Simulation summary

When Se₀.₇₅Ge₀.₁₅Ga₀.₁ glass is calculated with r²SCAN+rVV10 (remark: a learned potential made the glass), the dens. is 4.28 g/cm3.
We ran DFT (r2SCAN) on tetragonal Ti₃TcRh₂ (space group P4/mmm) and found that its mass per unit volume is 8.41 g/cm3, its energy relative to competing phases is 5 meV atom⁻¹, its E_coh per atom is 6.00 eV per atom and its DOS(E_F) is 0.59 per eV per atom.
When BiZrO4 (space group P-1) is calculated with r²SCAN+rVV10, the mass per unit volume is 7.73 g/cm3, the energy relative to competing phases is 45 meV atom⁻¹ and the E_coh per atom is 5.76 eV per atom.
When Ta₀.₃₂Zr₀.₃₁Hf₀.₂₅Si₀.₁₂O₂.₁₆ glass is calculated with r²SCAN+rVV10 (remark: a learned potential made the glass), the dens. is 6.64 g/cm3.
When monoclinic ScTaO₄ (space group P2₁/c) is calculated with DFT (r2SCAN), the mass per unit volume is 6.76 g/cm3, the energy relative to competing phases is 27 meV atom⁻¹ and the E_coh per atom is 7.35 eV per atom.
We ran DFT (r2SCAN) on monoclinic Sr₂CaMoO₆ (space group P2₁/c) and found that its mass per unit volume is 4.90 g/cm3, its energy relative to competing phases is -23 meV atom⁻¹ and its E_coh per atom is 5.76 eV per atom.
When MoSi2O7 (space group I212121) is calculated with r²SCAN+rVV10, the mass per unit volume is 3.19 g/cm3, the energy relative to competing phases is 71 meV atom⁻¹ and the E_coh per atom is 6.16 eV per atom.
When amorphous Fe73P18Hf9 is calculated with DFT (r2SCAN) (remark: a learned potential made the glass), the mass density ρ_m is 8.139 g/cm3, the mean coordination number is 12.175, the mean bond distance is 2.619 Å and the formation energy E_f is -0.175 eV per atom.
We ran a learned potential on Si₀.₉₅Sc₀.₀₅Ox glass and found that its ρ_mass is 2.204 g/cm3, its atom density is 65.234 atoms/nm³ and its cation coordination number (average) is 4.039.
We ran r²SCAN+rVV10 on Ta₀.₃₁Ti₀.₃₁Si₀.₁₇Te₀.₂₁O₂.₁₆ glass (remark: a learned potential made the glass) and found that its dens. is 5.18 g/cm3.
We ran DFT (r2SCAN) on α-GeS and found that its mass per unit volume is 4.02 g/cm3, its energy relative to competing phases is 53 meV atom⁻¹ and its E_coh per atom is 3.67 eV per atom. Measurements on it find a density of 4.24 g/cm³ (orthorhombic, single crystal, calculated from X-ray cell) and a cohesive energy of 715 kJ/mol, or 3.71 eV per atom (heats of formation).
We ran r²SCAN+rVV10 on BaSb2O6 (space group P-31m) and found that its mass per unit volume is 5.63 g/cm3, its energy relative to competing phases is -132 meV atom⁻¹ and its E_coh per atom is 4.90 eV per atom.